DFT results

formula; space group; case; functional; remark; result
As2 K2 Li1 Ti1; Ibam, #72; temp. 300 K; r2SCAN+rVV10; -; "median vg of heat-carrying phonons along the direction of lowest κ 1.3 km/s; median heat-carrier lifetime in the least thermally conductive direction 10 ps"
pyrite-type palladium diarsenide; -; electron transport; r2SCAN + SOC; The undoped crystal's own electrons and holes change the coefficient by 10 μV/K or more up to 10²¹ per cm³ at 300 K, up to 10²¹ at 600 K and up to 10²¹ at 900 K, and the second set's often at heavier doping and lower temperature too. Those values, of which some even have their sign reversed, hang on the overlap, and on giving electrons and holes the same relaxation time. r2SCAN can close a real gap. HSE06 gives these bands no gap; "thermopower at 600 K for a doping level of 1e+18 cm⁻³ 21 μV/K; thermopower at 600 K for a doping level of 1e+19 cm⁻³ 21 μV/K; thermopower at 600 K for a doping level of 1e+20 cm⁻³ 16 μV/K; thermopower at 600 K for a doping level of 1e+21 cm⁻³ -30 μV/K"
In1 Sr3 Zn3; C2/m, #12; -; DFT-r2SCAN; -; magnetic moment per atom 0.05 μ_B/atom
Ga1 In2 Se8 Tl5; P-42m, #111; -; r2SCAN+rVV10; -; "occupation n_4s per Ga atom 1.0; occupied Ga 4s band center relative to the valence band maximum -7.03 eV; occupation n_4p per Ga atom 1.7; occupation n_4p per Se atom 4.5; occupied Se 4p band center relative to the valence band maximum -2.44 eV"
Na2CaZnAs2; Pmc21; -; DFT-r2SCAN; -; "average Bader volume per Na atom 10.2 Å^3; average Bader volume per Ca atom 14.1 Å^3; average Bader volume per Zn atom 17.4 Å^3; average Bader volume per As atom 39.7 Å^3"
Ca1 Mg1 O2 Rh2; Fmmm, #69; -; DFT-HSE06; -; lowest zone-center optical phonon frequency (negative if imaginary) -139.4 1/cm
Cd1 Ge1 Pb2 Te4; Cmmm, #65; -; DFT (LDA); -; volume 29.7 Å³/atom
B2 Na2 O6 Pt1; R-3, #148; -; DFT-r2SCAN; -; "magnitude of e²qQ/h at the B site 2.74 MHz; highest-frequency B NQR line 1.37 MHz; electric field gradient Vzz at O 11.5 ×10²¹ V/m²; EFG asymmetry parameter η at the O site 0.72; magnitude of e²qQ/h at the O site 7.11 MHz; highest-frequency O NQR line 1.97 MHz"
Cl8 Cu1 H2 Pu1; P-1, #2; -; r2SCAN+rVV10 shifted to the HSE06 gap; -; "real part of the refractive index at 589 nm with the electric field 48° off the a axis 1.84; real part of the refractive index at 589 nm with the electric field 43° off the a axis 1.88; refractive index n at 12° from [010] (λ = 589 nm) 2.01"
amorphous 89ZrO2–11TiO2 (mol%); -; -; r2SCAN+rVV10; a learned potential made the glass; "harmonic lattice specific heat CV at 500 K 0.564 J/(g K); harmonic lattice specific heat CV at 600 K 0.583 J/(g K)"
I41/amd HfSiO4(110) on P41212 TeO2(101); -; -; r2SCAN+rVV10; -; "work of separation W_sep 0.58 J/m²; shortest film–substrate distance 2.05 angstrom; interface dipole Δ 0.73 eV"
Ag1 O6 V2; P-1, #2; -; r2SCAN and HSE06; -; "clamped-ion dielectric permittivity ε(∞) 6.88; ionic contribution to the dielectric constant 12.6; optical index n 2.62; birefringence δ 0.627; normal-incidence reflectivity from ε∞ 0.201; αel 16.5 Å³ per formula unit"